1. Cu4AuGa2 (No. 71): r2SCAN meta-GGA elastic tensor component C11 132 GPa, elastic tensor component C12 112 GPa, elastic tensor component C13 116 GPa, elastic tensor component C22 226 GPa, elastic tensor component C23 91.7 GPa, elastic tensor component C33 214 GPa
2. MgZrIrPt (No. 119): r2SCAN meta-GGA elastic tensor component C11 248 GPa, elastic tensor component C12 130 GPa, elastic tensor component C13 151 GPa, elastic tensor component C33 265 GPa, elastic tensor component C44 94.7 GPa, elastic tensor component C66 102 GPa